DFT results

* SnSeTe, sheet, +2.4% biaxial strain in its plane: LDA lowest ω_opt(Γ) (< 0 if imaginary) 82.30 cm-1